Computed values

| formula | symmetry | case | theory | remark | result |
|---|---|---|---|---|---|
| junction between InP0.3125As0.6875 and InAs, (001) orientation, at the in-plane lattice constant of GaSb | - | - | HSE06 + spin-orbit coupling | - | electron barrier from the first layer into the second -0.144 eV; hole barrier from the first layer into the second -0.066 eV; calculated first layer's gap 0.472 eV; calculated second layer's gap 0.263 eV |
| C16H21ClNRu | P-1, #2 | - | r²SCAN+rVV10 | - | energy above hull 134 meV/atom; cohesive energy 4.74 eV/atom; density 1.68 g/cm³ |
| YAu3Ga3 | P21/m, #11 | - | r2SCAN | - | elastic constant (C44) 30.7 GPa; elastic constant (C55) 38.9 GPa; elastic constant (C66) 28.3 GPa; elastic constant (C15) -7.3 GPa; elastic constant (C25) 5.3 GPa; elastic constant (C35) -5.2 GPa |
| TiTa4Fe5 | P4/mmm, #123 | (001) in-plane biaxial strain of +2.4% | PBEsol | - | strain normal to the (001) plane -2.336 % |
| MnFeAs | P-62m, #189 | - | r2SCAN | metallic, and in good metals electrons carry most of the heat | bulk over shear modulus 1.77; longitudinal sound speed 4.51 km/s; transverse sound speed 2.56 km/s; mean sound speed 2.85 km/s; Debye temperature 351 K; minimum lattice thermal conductivity 0.92 W/(m K) |
| anti-K2NiF4-type Ca4Sb2O | - | H at an interstitial site, at the chemical potential limit most favorable to the defect | r²SCAN+rVV10 with HSE06 band edges | - | formation energy with Fermi level at valence band top (charge +1) 1.15 eV; formation energy with Fermi level at valence band top (charge -1) 2.22 eV |
| NbIr3 | P63/mmc, #194 | - | PBEsol+DMFT | - | calculated band gap 0.00 eV |
| Ta4NbW | C2/m, #12 | (010) in-plane biaxial strain of +1.6% | r²SCAN+D3(BJ) | - | volume 17.7 Å³ per atom |